RhTiF6 (P-1) by r2SCAN+U shifted to the HSE06 gap → zero-frequency electronic refractive index 1.81, high-frequency dielectric constant 3.27, index of refraction n for 589 nm light 1.91, optical birefringence (λ → ∞) 0.088, refractive-index anisotropy at 589 nm 0.114, absorption threshold for vertical transitions at α = 1 μm⁻¹ 2.83 eV
K4CuV5O15Cl (P4) by DFT (r2SCAN) → bulk modulus B_0 42 GPa
Ba2PtSiO6 (P-3m1) by DFT (r2SCAN) → E_f -2.39 eV per atom
MgHg4STe4 (Imm2), (010) surface, 9.1 Å film by DFT (r2SCAN) → surface electron affinity 4.07 eV
NaTlIrF6 (P-31c) by DFT (r2SCAN) → shortest Ir–F distance 1.95 angstrom, shortest Na–F distance 2.31 angstrom, shortest Tl–F distance 2.77 angstrom
Sr(NH3)2I2 (C2/m) by hybrid DFT (HSE06) → computed E_gap 4.93 eV
α-MnTe (P63/mmc) by r2SCAN+rVV10 shifted to the HSE06 gap → computed blueshift of the absorption onset from the bandgap 0.85 eV, absorption threshold for vertical transitions at α = 10 μm⁻¹ 2.31 eV, absorption coefficient at 589 nm from direct transitions 0.00 per μm, ideal PCE at 0.5 μm absorber thickness (direct transitions only) 10.2 %
K4Y3MnTe8 (R-3m) by r2SCAN+rVV10 → K 3p electron count per atom (filled states) 6.0, mean energy of the filled potassium 3p states measured from the Fermi level -13.90 eV, Y 4d electron count per atom (filled states) 1.8, Mn 3d electron count per atom (filled states) 5.3, mean energy of the filled manganese 3d states measured from the Fermi level -3.36 eV, Te 5s electron count per atom (filled states) 1.8
barium calcium fluoroborate (Cm), free carriers (electrons) by r2SCAN + spin-orbit coupling → max. power factor/τ (T = 300 K) 3.1 ×10¹⁰ W/(m K² s), max. power factor/τ (T = 600 K) 8.3 ×10¹⁰ W/(m K² s), max. power factor/τ (T = 900 K) 14 ×10¹⁰ W/(m K² s)
FrFeS2 (C2/c) by r2SCAN+rVV10 → cell volume per atom 29.9 Å3/atom
V3W2Mo3 (Immm) by DFT (r2SCAN) → total DOS at the Fermi energy calculated with SOC 0.48 per eV per atom
Y4BS3 (Cmmm) by r2SCAN, harmonic → lowest Γ-point optical phonon frequency (r2SCAN, negative if imaginary) 122 cm-1, highest Γ-point phonon frequency without LO-TO splitting (r2SCAN) 456 cm-1, lowest r2SCAN phonon frequency at zone-boundary points q = G/2 (negative if imaginary) 81 cm-1, wavenumber of the largest imaginary mode at the r²SCAN level (written as negative, 0 if absent) 0 cm-1, maximum phonon wavenumber at the r2SCAN level 478 cm-1, average phonon frequency (r2SCAN) 223 cm-1
Pt2CuAg (R3m) by DFT (r2SCAN) → cell volume per atom 14.8 Å3/atom
LiSr3As2H (Pnma) by DFT (r2SCAN) → Pugh's ratio B/G 1.29, longitudinal wave speed c_L 4.54 km/s, sound velocity v_T (shear mode) 2.80 km/s, Debye velocity 3.09 km/s, characteristic Debye temperature Θ 318 K, κ_L,min 0.67 W/m·K
CdMnOS (Pmmn), parallel spins by DFT (PBEsol) → cell volume per atom 16.5 Å3/atom
tetragonal MnF2(110)/rutile CoF2(110) interface by r2SCAN+rVV10 with HSE06 band edges → barrier height for holes going from MnF2 to CoF2 -0.153 eV, barrier height for electrons going from CoF2 to MnF2 -0.303 eV
PdF2-type magnesium difluoride by DFT (r2SCAN) → Mg RMS displacement per axis at 298 K 0.078 angstrom, F RMS displacement per axis at 298 K 0.086 angstrom
orthorhombic antiperovskite Ca3PN by DFT (r2SCAN) → Ca RMS displacement per axis at 298 K 0.101 angstrom, P RMS displacement per axis at 298 K 0.104 angstrom, N RMS displacement per axis at 298 K 0.081 angstrom
SrCoPdAs2 (I-4m2), double counting: fixed, bands: r2scan, kelvin: 600 by r2SCAN+DMFT at 600 K with a fixed double counting → magnetic-ion character at the poorer band edge in DMFT, set to 0 if gapless or if a wide band determines the gap 0.00 %
Ti2MnPdPt2Al2 (P-4m2) by DFT (r2SCAN) (remark: metallic, and in good metals electrons carry most of the heat) → Pugh's ratio B/G 3.49, longitudinal wave speed c_L 4.71 km/s, sound velocity v_T (shear mode) 2.15 km/s, Debye velocity 2.42 km/s, characteristic Debye temperature Θ 294 K, κ_L,min 0.83 W/m·K
cubic CsBr(110)/tetragonal PtS(101) interface by r2SCAN+rVV10 with HSE06 band edges → barrier height for holes going from CsBr to PtS -1.58 eV, barrier height for electrons going from PtS to CsBr 2.42 eV
Co2Ga2Sn (P-3m1) by DFT (r2SCAN) → unsigned on-site spin magnetic moment (Co, w/ SOC) 0.60 Bohr magnetons
SrAg2O2 (I4_1/amd) by r2SCAN + spin-orbit coupling → intrinsic conductivity per unit relaxation time (σ/τ) at T = 900 K 0.00017 ×10¹⁸ per Ω m s
CuAl6(PO4)4(OH)8·4H2O (P-1) by DFT (r2SCAN) → Pugh's ratio B/G 1.41, longitudinal wave speed c_L 7.55 km/s, sound velocity v_T (shear mode) 4.56 km/s, Debye velocity 5.04 km/s, characteristic Debye temperature Θ 740 K, κ_L,min 2.3 W/m·K